Within r2SCAN meta-GGA, Au5Sb3 in P4/mmm, tetragonal is found to have an interband contribution to ε_2 at 0.5 eV of 135, an interband contribution to ε_2 at 0.75 eV of 99, an interband contribution to ε_2 at 1 eV of 71, an interband contribution to ε_2 at 1.25 eV of 54, an interband contribution to ε_2 at 1.5 eV of 33 and an interband contribution to ε_2 at 2 eV of 19.
Within r²SCAN+U, marsturite (CaHMn3NaO15Si5) is found to have a second-order elastic constant C45 of -1.9 GPa, a second-order elastic constant C46 of -3.0 GPa and a second-order elastic constant C56 of 3.0 GPa.
CsPb2CrBr8 in P-1 was studied in r²SCAN+U+rVV10, where its EFG tensor eigenvalue V_zz for Cr equals 0.59 ×10²¹ V/m², its Cr-site field-gradient asymmetry parameter equals 0.41, its size of the Cr NMR quadrupolar coupling C_Q equals 2.15 MHz and its highest nuclear quadrupole resonance frequency of chromium equals 1.10 MHz.
Ag3I6InO18 in P-1, triclinic was studied in r2SCAN meta-GGA, where its effective hole mass 18° away from the [1−11] direction equals 42 mₑ.